Calculated properties

* Ca8Bi5Te (space group I-4): r2SCAN+rVV10 electrons per atom (filled shells, Te 5p) 5.3, band centre from the Fermi level (filled shells, Te 5p) -2.84 eV
* ZnNb4Te8 (space group F-43m): r2SCAN+rVV10 electrons per atom (filled shells, Te 5p) 4.3, band centre from the valence band top (filled shells, Te 5p) -2.79 eV
* CaYb2O4 (space group Pnma): DFT-r2SCAN electrons per atom (filled shells, Yb 5d) 1.2, band centre from the valence band top (filled shells, Yb 5d) -3.26 eV, electrons per atom (filled shells, Yb 4f) 13.1, band centre from the valence band top (filled shells, Yb 4f) -1.57 eV, electrons per atom (filled shells, O 2p) 5.0, band centre from the valence band top (filled shells, O 2p) -2.61 eV
* Cl14 K6 V3 (space group P3): r2SCAN+U+rVV10 electrons per atom (filled shells, K 3p) 6.0, band centre from the valence band top (filled shells, K 3p) -13.53 eV, electrons per atom (filled shells, V 3d) 3.5, band centre from the valence band top (filled shells, V 3d) -3.00 eV, electrons per atom (filled shells, Cl 3p) 5.6, band centre from the valence band top (filled shells, Cl 3p) -3.93 eV
* Ba1 Pd3 Te2 (space group C2/m): DFT-r2SCAN electrons per atom (filled shells, Te 5p) 4.6, band centre from the Fermi level (filled shells, Te 5p) -3.68 eV
* LaGa2Ge2 (space group I4/mmm): DFT-r2SCAN electrons per atom (filled shells, La 5d) 1.9, band centre from the Fermi level (filled shells, La 5d) -3.23 eV, electrons per atom (filled shells, La 4f) 0.2, band centre from the Fermi level (filled shells, La 4f) -1.53 eV, electrons per atom (filled shells, Ga 4s) 1.0, band centre from the Fermi level (filled shells, Ga 4s) -7.12 eV
* ZrVSn (space group I4/mmm): DFT-r2SCAN electrons per atom (filled shells, Sn 5p) 3.2, band centre from the Fermi level (filled shells, Sn 5p) -2.78 eV
* In2 Ir3 Nb1 (space group P4/mmm): DFT-r2SCAN electrons per atom (filled shells, In 5p) 2.2, band centre from the Fermi level (filled shells, In 5p) -4.64 eV
* Pd2AuZn5 (space group I4/mmm): DFT-r2SCAN electrons per atom (filled shells, Pd 4d) 9.6, band centre from the Fermi level (filled shells, Pd 4d) -3.31 eV, electrons per atom (filled shells, Au 5d) 9.8, band centre from the Fermi level (filled shells, Au 5d) -5.34 eV, electrons per atom (filled shells, Zn 3d) 10, band centre from the Fermi level (filled shells, Zn 3d) -7.72 eV
* Al1 La3 Ni3 (space group Cmcm): DFT-r2SCAN electrons per atom (filled shells, Al 3p) 2.2, band centre from the Fermi level (filled shells, Al 3p) -2.29 eV
* Mg1 O4 S1 (space group Pnma): DFT-r2SCAN electrons per atom (filled shells, S 3p) 1.2, band centre from the valence band top (filled shells, S 3p) -6.24 eV, electrons per atom (filled shells, O 2p) 5.0, band centre from the valence band top (filled shells, O 2p) -2.94 eV
* Cs2HgZnF6 (space group Fm-3m): DFT-r2SCAN electrons per atom (filled shells, F 2p) 5.8, band centre from the valence band top (filled shells, F 2p) -2.31 eV
* BaSrPb2I8 (space group P2/m): r2SCAN+rVV10 electrons per atom (filled shells, Ba 5p) 6.0, band centre from the valence band top (filled shells, Ba 5p) -12.31 eV, electrons per atom (filled shells, Pb 6s) 2.0, band centre from the valence band top (filled shells, Pb 6s) -6.78 eV, electrons per atom (filled shells, Pb 6p) 1.5, electrons per atom (filled shells, I 5p) 5.5
* Br7 Ga3 Th1 (space group Cm): r2SCAN+rVV10 electrons per atom (filled shells, Br 4p) 5.3, band centre from the valence band top (filled shells, Br 4p) -2.08 eV
* Y3RhPd2InSn2 (space group Amm2): DFT-r2SCAN electrons per atom (filled shells, Y 4d) 2.0, band centre from the Fermi level (filled shells, Y 4d) -2.33 eV, electrons per atom (filled shells, Rh 4d) 8.5, band centre from the Fermi level (filled shells, Rh 4d) -2.36 eV, electrons per atom (filled shells, Pd 4d) 9.3, band centre from the Fermi level (filled shells, Pd 4d) -3.38 eV
* Ba4TeAt4 (space group C2/m): r2SCAN+rVV10 electrons per atom (filled shells, At 6p) 5.7, band centre from the Fermi level (filled shells, At 6p) -4.73 eV
* Ba2Pt6SiSb (space group C2/m): DFT-r2SCAN electrons per atom (filled shells, Sb 5s) 1.6, band centre from the Fermi level (filled shells, Sb 5s) -10.54 eV, electrons per atom (filled shells, Sb 5p) 3.6, band centre from the Fermi level (filled shells, Sb 5p) -4.15 eV
* Ag3 Ga1 La1 (space group Cmcm): DFT-r2SCAN electrons per atom (filled shells, Ga 4s) 1.3, band centre from the Fermi level (filled shells, Ga 4s) -6.54 eV, electrons per atom (filled shells, Ga 4p) 2.6, band centre from the Fermi level (filled shells, Ga 4p) -2.25 eV
* Al3 Ni2 Y5 (space group Cmcm): DFT-r2SCAN electrons per atom (filled shells, Y 4d) 2.0, band centre from the Fermi level (filled shells, Y 4d) -1.64 eV, electrons per atom (filled shells, Ni 3d) 8.9, band centre from the Fermi level (filled shells, Ni 3d) -2.12 eV, electrons per atom (filled shells, Al 3p) 2.5, band centre from the Fermi level (filled shells, Al 3p) -1.98 eV
* As1 Br6 K3 (space group P21/c): r2SCAN+rVV10 electrons per atom (filled shells, K 3p) 6.0, band centre from the valence band top (filled shells, K 3p) -12.13 eV, electrons per atom (filled shells, As 4s) 2.0, band centre from the valence band top (filled shells, As 4s) -9.16 eV, electrons per atom (filled shells, As 4p) 2.4, electrons per atom (filled shells, Br 4p) 5.5
* Cr1 Mo1 Ni1 Ru1 (space group Pmmm): DFT-r2SCAN electrons per atom (filled shells, Mo 4d) 5.2, band centre from the Fermi level (filled shells, Mo 4d) -3.08 eV, electrons per atom (filled shells, Cr 3d) 5.0, band centre from the Fermi level (filled shells, Cr 3d) -2.16 eV, electrons per atom (filled shells, Ni 3d) 8.7, band centre from the Fermi level (filled shells, Ni 3d) -2.26 eV
* Bi1 Sb3 Te6 (space group Cm): r2SCAN+rVV10 electrons per atom (filled shells, Te 5s) 1.9, band centre from the valence band top (filled shells, Te 5s) -11.26 eV, electrons per atom (filled shells, Te 5p) 4.3, band centre from the valence band top (filled shells, Te 5p) -2.76 eV
* Bi2 Pd1 Rh1 Sr1 (space group P21/m): r2SCAN+rVV10 electrons per atom (filled shells, Rh 4d) 8.6, band centre from the Fermi level (filled shells, Rh 4d) -2.19 eV, electrons per atom (filled shells, Pd 4d) 9.4, band centre from the Fermi level (filled shells, Pd 4d) -3.12 eV, electrons per atom (filled shells, Bi 6s) 1.8, band centre from the Fermi level (filled shells, Bi 6s) -11.38 eV
* Cu1 Hf1 Pd1 Rh1 (space group Pmmm): DFT-r2SCAN electrons per atom (filled shells, Cu 3d) 9.7, band centre from the Fermi level (filled shells, Cu 3d) -3.62 eV
* Ir1 La1 P2 Ru1 (space group I-4m2): DFT-r2SCAN electrons per atom (filled shells, La 5d) 2.1, band centre from the Fermi level (filled shells, La 5d) -3.01 eV, electrons per atom (filled shells, La 4f) 0.2, band centre from the Fermi level (filled shells, La 4f) -1.81 eV, electrons per atom (filled shells, Ru 4d) 7.2, band centre from the Fermi level (filled shells, Ru 4d) -3.22 eV
* La1 Mg11 Ni1 (space group C2/m): DFT-r2SCAN electrons per atom (filled shells, La 5d) 3.2, band centre from the Fermi level (filled shells, La 5d) -1.21 eV, electrons per atom (filled shells, La 4f) 0.1, band centre from the Fermi level (filled shells, La 4f) -0.90 eV, electrons per atom (filled shells, Ni 3d) 9.1, band centre from the Fermi level (filled shells, Ni 3d) -1.29 eV
* Cu2 Pd3 Zn1 (space group P-3m1): DFT-r2SCAN electrons per atom (filled shells, Pd 4d) 9.5, band centre from the Fermi level (filled shells, Pd 4d) -2.83 eV, electrons per atom (filled shells, Cu 3d) 9.8, band centre from the Fermi level (filled shells, Cu 3d) -2.18 eV, electrons per atom (filled shells, Zn 3d) 10, band centre from the Fermi level (filled shells, Zn 3d) -7.12 eV
* Rh1 Ru6 V5 (space group Immm): DFT-r2SCAN electrons per atom (filled shells, V 3d) 3.8, band centre from the Fermi level (filled shells, V 3d) -2.68 eV, electrons per atom (filled shells, Ru 4d) 7.3, band centre from the Fermi level (filled shells, Ru 4d) -3.22 eV, electrons per atom (filled shells, Rh 4d) 8.2, band centre from the Fermi level (filled shells, Rh 4d) -3.30 eV
* Au1 Ba1 P1 Pd2 (space group P4/nmm): DFT-r2SCAN electrons per atom (filled shells, P 3p) 4.0, band centre from the Fermi level (filled shells, P 3p) -3.87 eV
* Ag1 Cu1 O4 Ru1 (space group Imma): r2SCAN+U electrons per atom (filled shells, O 2p) 4.9, band centre from the valence band top (filled shells, O 2p) -4.04 eV
* Ag3 Te4 V1 (space group Pmn21): r2SCAN+rVV10 electrons per atom (filled shells, Te 5p) 4.6, band centre from the valence band top (filled shells, Te 5p) -2.81 eV
* Bi1 Ti6 Zn1 (space group P-6m2): DFT-r2SCAN electrons per atom (filled shells, Ti 3d) 3.0, band centre from the Fermi level (filled shells, Ti 3d) -1.30 eV, electrons per atom (filled shells, Zn 3d) 9.9, band centre from the Fermi level (filled shells, Zn 3d) -6.94 eV, electrons per atom (filled shells, Bi 6s) 1.6, band centre from the Fermi level (filled shells, Bi 6s) -12.38 eV